First-principles data

Task: estimate the r²SCAN result for SrLaAu2 [P4/mmm].
Answer: calculated band gap Eg 0.00 eV

Q: What does r²SCAN+rVV10 give for monoclinic In2Po5 [C2/m, No. 12]?
A: The energy above the hull (EAH) is 0.0 meV/atom, the E_coh per atom is 2.71 eV per atom, the theoretical density is 8.14 g/cm^3 and the spin-orbit-corrected formation energy per atom is -0.149 eV per atom.

Task: estimate the SevenNet-l3i5 (machine-learned potential) result for tetragonal BaRuRhP2 [I-4m2, No. 119].
Answer: E_form -1.01 eV per atom

Task: estimate the r²SCAN result for hexagonal YMn6Ge6(10-11) [P6/mmm, No. 191] (terminated by half a layer of Y over Ge).
Answer: surface energy σ 1.54 J m-2